Calculations on InAsO4 (I41/amd) (at 600 K) with r²SCAN yield a lattice thermal conductivity within one 100 nm grain (a) of 2.6 W/(m K), a lattice thermal conductivity within one 100 nm grain (b) of 2.6 W/(m K) and a lattice thermal conductivity within one 100 nm grain (c) of 3.3 W/(m K). Calculations on Sc vacancy in CaSc2O4 (Cmcm) (in the growth that favours it most) with r2SCAN with HSE06 band edges (remark: further charges may be stable) yield a formation energy with Fermi level in mid gap of 2.28 eV. Calculations on the cesium copper zinc fluoride Cs3CuZn2F9 (C2/m, No. 12) with r2SCAN+U yield a mean Bader basin volume (Cs) of 28.7 Å³, a mean Bader basin volume (Cu) of 9.4 Å³, a mean Bader basin volume (Zn) of 9.7 Å³ and a mean Bader basin volume (F) of 13.5 Å³. Calculations on intermetallic LaPt2Ga (Pnma, No. 62) with r²SCAN yield a states at Fermi level with spin-orbit coupling of 0.55 per eV per atom. With r²SCAN, we obtain for Sr2CdWO6 (P21/c) a field gradient Vzz (Sr) of -4.40 ×10²¹ V/m², a field gradient's asymmetry (Sr) of 0.28, a quadrupole coupling size (Sr) of 32.4 MHz, a highest NQR line (Sr) of 5.37 MHz, a field gradient Vzz (Cd) of -1.57 ×10²¹ V/m² and a field gradient's asymmetry (Cd) of 0.87. Measurements on Tl5Te3 (I4/mcm) find a band gap of 0 eV (body-centered tetragonal, a metal, no gap). With r2SCAN+rVV10, we obtain for Tl5Te3 (I4/mcm) a theoretical band gap of 0.00 eV. With r²SCAN, we obtain for Zr3Zn2Al4 (C2/m) a plasma frequency of 3.65 eV, a rms Fermi velocity of 5.61 ×10⁵ m/s, a resistivity times mean free path of 22.0 ×10⁻¹⁶ Ω m², a lowest plasma frequency of 2.39 eV, a highest plasma frequency of 5.29 eV and a resistivity times mean free path along best axis of 11.6 ×10⁻¹⁶ Ω m². With GGA-PBEsol, we obtain for intermetallic CaPd2Sn (R-3m, No. 166) a lowest optical phonon at the zone centre (negative if imaginary) of 75.06 cm⁻¹. Calculations on Ca3C3Se (P-6m2) with r2SCAN+SOC yield a undoped Seebeck coefficient (a, 900 K) of 475 μV/K and a undoped Seebeck coefficient (c, 900 K) of -443 μV/K. Calculations on a neutral missing K atom (V_K) in K2TeBr4I2 (I4/m, No. 87) (supercell of 36 atoms) with HSE (remark: doubtful) yield a net spin moment of the cell of 1 μB. Calculations on 121Sb Mössbauer spectroscopy of lanthanum zirconium antimonide La3ZrSb5 (P63/mcm, No. 193) with r2SCAN+rVV10 yield a mean isomer shift against InSb of 0.32 mm/s. With r2SCAN+rVV10, we obtain for C6H7Cl2N (P-1, No. 2) a mean electron effective mass of 5.60 electron masses. With r²SCAN, we obtain for C4H6N2O6 (P-1, No. 2) a r2SCAN gap without the coupling of 3.47 eV. Calculations on an In-on-Pd substitution (In_Pd) in merenskyite (palladium ditelluride) (sublattice concentration 1/9) with r²SCAN yield a density of states within about 0.4 eV of the Fermi level of 0.482 states/eV per atom. With HSE06+SOC, we obtain for Cd2OS (Cmc21, No. 36) a undoped Seebeck coefficient (a, 900 K) of 23 μV/K, a undoped Seebeck coefficient (b, 600 K) of -810 μV/K, a undoped Seebeck coefficient (b, 900 K) of -557 μV/K, a undoped Seebeck coefficient (c, 600 K) of -892 μV/K and a undoped Seebeck coefficient (c, 900 K) of -610 μV/K. Calculations on Ba2VS3F2 (Pnma) with r²SCAN yield an electrons per atom (filled shells, Ba 5p) of 6.0, a band centre from the valence band top (filled shells, Ba 5p) of -12.13 eV, an electrons per atom (filled shells, V 3d) of 3.5, a band centre from the valence band top (filled shells, V 3d) of -2.37 eV, an electrons per atom (filled shells, S 3p) of 4.8 and a band centre from the valence band top (filled shells, S 3p) of -2.47 eV. With r²SCAN, we obtain for intermetallic Ca2Pt3Cu (R-3m, No. 166) a bulk modulus of 129 GPa. With r²SCAN, we obtain for CaYAsS (R3m, No. 160) a quadrupole coupling size (S) of 2.18 MHz and a highest NQR line (S) of 1.09 MHz. Calculations on the bismuth oxide Bi3O (P63/mcm, No. 193) with r²SCAN (remark: doubtful) yield a density of states within about 0.2 eV of the Fermi level of 0.288 states/eV per atom. With r²SCAN, we obtain for the 193Ir Mössbauer spectrum of GdIr2 (Fd-3m) an isomer shift against Ir metal (Ir) of 1.08 mm/s. With r²SCAN, we obtain for a Ga3Ir(NO2)4(NO3)16(011) slab (P1, No. 1) (remark: perhaps lowered by a distortion) a surface energy of 0.10 J/m². With PET-OMAD-S (machine-learned potential), we obtain for Hf4TeS (Amm2) a bulk modulus of 116 GPa. Calculations on electron transport in Hg2GeO4 (Fddd, No. 70) with r2SCAN+SOC yield a highest power factor over relaxation time (300 K) of 3.2 ×10¹⁰ W/(m K² s), a highest power factor over relaxation time (600 K) of 8.7 ×10¹⁰ W/(m K² s) and a highest power factor over relaxation time (900 K) of 16 ×10¹⁰ W/(m K² s). Calculations on Fe7Al3 (R-3m) with r2SCAN+rVV10, with independent particles yield a film's extinction coefficient k at 365 nm of 2.67 and a film's refractive index n at 365 nm of 2.17.